Computed values

r2SCAN meta-GGA run on EuSO4 [Pnma] finished: site moments (Eu) = 6.80 μB
r2SCAN meta-GGA run on Ti3Nb2Mn [P21/m] finished: site moments (Mn) = -3.20 μB
r2SCAN meta-GGA run on Sr2PtRuO6 [C2/m] finished: site moments (Pt) = -0.30 μB, site moments (Ru) = 1.37 μB
r2SCAN+U run on TiVO4 [C2/m] finished: site moments (V) = 0.72 μB
r2SCAN meta-GGA run on NiPd3Cu2 [Cmmm] finished: site moments (Ni) = 1.21 μB
r2SCAN+rVV10 run on K2LiU2S6 [C2/m] finished: site moments (U) = 1.56 μB
r2SCAN+U run on Ni2CoV3(PO4)6 [P1] finished: site moments (Co) = 2.59 μB
r2SCAN+rVV10 run on La4GeBiN [Cmcm] finished: site moments (Ge) = -0.04 μB
r2SCAN meta-GGA run on CeSc3S6 [P21/m] finished: site moments (Ce) = 0.96 μB
r2SCAN meta-GGA run on Pu4Cl5F4 [I4/m] finished: site moments (Pu) = 4.98 μB
r2SCAN meta-GGA run on MnCr2Te4 [Fdd2] finished: site moments (Mn) = 4.19 μB, site moments (Cr) = 3.47 μB
r2SCAN+rVV10 run on CsAgIrCl6 [P312] finished: site moments (Ag) = 0.18 μB, site moments (Ir) = 0.34 μB, site moments (Cl) = 0.05 μB
r2SCAN meta-GGA run on Ni3AuN [Pm-3m] finished: site moments (Ni) = 0.26 μB, site moments (N) = 0.08 μB
r2SCAN meta-GGA run on RbNpWO6 [Imma] finished: site moments (Np) = 1.77 μB, site moments (W) = 0.03 μB
r2SCAN+rVV10 run on Li2MnUTe4 [P2/m] finished: site moments (Mn) = 4.48 μB, site moments (U) = 2.27 μB
r2SCAN+rVV10 run on Tl3GdI6 [C2] finished: site moments (Gd) = 7.01 μB
r2SCAN+U run on Fr3WF7 [P4/mbm] finished: site moments (W) = 0.92 μB
r2SCAN+U+rVV10 run on HgNpVI6 [P312] finished: site moments (Np) = 3.28 μB, site moments (V) = 2.63 μB, site moments (I) = -0.06 μB
r2SCAN meta-GGA run on Rb3RhF7 [Cm] finished: site moments (Rh) = 0.59 μB
r2SCAN meta-GGA run on CeNi2B2C [I4/mmm] finished: site moments (Ce) = 0.48 μB, site moments (Ni) = -0.05 μB
r2SCAN meta-GGA run on Zr3Co2Rh [P4/mmm] finished: site moments (Co) = 1.58 μB, site moments (Rh) = 0.13 μB
r2SCAN meta-GGA run on Cs2Cd3ZnF12 [R-3m] finished: site moments (Cd) = 0.11 μB, site moments (Zn) = 0.26 μB
r2SCAN meta-GGA run on V4CrRu3 [Pmmm] finished: site moments (Cr) = -1.43 μB
r2SCAN meta-GGA run on Rb6AgF12 [R-3] finished: site moments (Ag) = -0.96 μB